- orthorhombic PdPt3In (Pnma): DFT (r2SCAN) plasma frequency 3.25 eV, rms Fermi velocity 2.74 ×10⁵ m/s, resistivity times mean free path 14.4 ×10⁻¹⁶ Ω m², lowest plasma frequency 2.76 eV, highest plasma frequency 3.68 eV, resistivity times mean free path along best axis 11.7 ×10⁻¹⁶ Ω m²
- hexagonal ScMg2 (P6/mmm): DFT (r2SCAN) field gradient Vzz (Sc) -2.76 ×10²¹ V/m², field gradient's asymmetry (Sc) 0.00, quadrupole coupling size (Sc) 14.7 MHz, highest NQR line (Sc) 3.15 MHz, field gradient Vzz (Mg) 1.22 ×10²¹ V/m², field gradient's asymmetry (Mg) 0.00